Calculated properties

half-Heusler HfIrBi (F-43m)
functional: DFT-LDA
lowest zone-center optical phonon frequency (negative if imaginary): 141.0 cm-1

Co2TaB2 (I4/mmm, No. 139)
functional: HSE03
lowest zone-center optical phonon frequency (negative if imaginary): 151.0 cm-1

La3P2Se (Immm), on the lattice of La3P2S
functional: MACE-MPA-0 (machine-learned potential)
lowest zone-center optical phonon frequency (negative if imaginary): 85.52 cm-1

TiAs (P-6m2, No. 187), -3% biaxial strain parallel to (0001), zero out-of-plane strain
functional: DFT (PBEsol)
lowest zone-center optical phonon frequency (negative if imaginary): 274.5 cm-1

Ga5PAs4 (I-4m2, No. 119), (001) biaxial strain, ε = -0.8%
functional: PET-MAD-S 1.6 (machine-learned potential)
lowest zone-center optical phonon frequency (negative if imaginary): 62.49 cm-1

Hf4IrAu (P4/mmm), +3% uniaxial strain along [001]
functional: PET-OMat-S (machine-learned potential)
lowest zone-center optical phonon frequency (negative if imaginary): 60.51 cm-1

HfAg3NaS4 (P-43m, No. 215)
functional: DFT (PBEsol)
lowest zone-center optical phonon frequency (negative if imaginary): 42.36 cm-1
mean clamped-ion dielectric constant: 5.263
directionally averaged long-wavelength refractive index: 2.294
refractive index difference ne − no: 0.000

2H-MoTe2 (P63/mmc)
functional: vdW-DF-cx
lowest zone-center optical phonon frequency (negative if imaginary): 32.11 cm-1

MoIrRuNb (Pmmm, No. 47)
functional: DFT (PBEsol)
lowest zone-center optical phonon frequency (negative if imaginary): 120.1 cm-1

TiScCaBaO6 (F-43m, No. 216)
functional: DFT (PBEsol)
lowest zone-center optical phonon frequency (negative if imaginary): -133.0 cm-1

Sc4Sb3S (Cmmm, No. 65)
functional: MACE-MPA-0 (machine-learned potential)
lowest zone-center optical phonon frequency (negative if imaginary): 66.32 cm-1

NbTlO4 (P2/c, No. 13)
functional: HSE12s+SOC
lowest zone-center optical phonon frequency (negative if imaginary): 88.46 cm-1